{"compound": "WSi2(001)/InGaN2(010) [wurtzite (10-10)] contact", "method": "r2SCAN+rVV10 with HSE06 band edges", "remark": "this method failed a lab check: a barrier's change between two metals on one substrate", "electron barrier [eV]": -0.31, "hole barrier [eV]": 1.90}
{"compound": "Cd4Br5Cl3", "space_group": "Pm", "method": "HSE06+D3(BJ)", "volume [Å³ per atom]": 26.7}
{"compound": "Ru4V3Mg", "space_group": "P4/mmm", "method": "DFT (r2SCAN)", "mean Bader charge (Mg) [e]": 1.57, "mean Bader charge (V) [e]": 1.15, "mean Bader charge (Ru) [e]": -1.25}
{"compound": "Mn4VTa", "space_group": "F-43m", "method": "DFT (r2SCAN)", "sizes of spin moments (with spin-orbit coupling, V) [μB]": 1.78, "sizes of spin moments (with spin-orbit coupling, Mn) [μB]": 2.47}
{"compound": "Al2Ti4CN", "space_group": "P-3m1", "method": "DFT (r2SCAN)", "states at the Fermi level [per eV per atom]": 0.51}
{"compound": "K2Au2USe4", "space_group": "C2/m", "method": "r2SCAN+rVV10", "energy above hull [meV/atom]": 47, "cohesive energy [eV/atom]": 3.97, "density [g/cm³]": 7.29}
{"compound": "BiBaSbO6", "space_group": "P312", "method": "DFT (r2SCAN)", "highest zone-centre vibration of the computed cell [cm⁻¹]": 645.4, "energy of mixing from BaSb2O6 and BaBi2O6 in the P-31m structure [meV/atom]": 4.134}
{"compound": "Ta3CrMg3N8", "space_group": "R-3m", "method": "r2SCAN with spin–orbit coupling", "orbital moments (spins along a, Ta) [μB]": -0.005}